First-principles data

At the LAK level, Li3LaBi2 in P-3m1 shows a volume of the unit cell of 154.9 Å³ and a number of formula units Z of 1. According to r2SCAN, TlV3O8 in P21/m has a volume of the unit cell (24 atoms) of 327.8 Å³.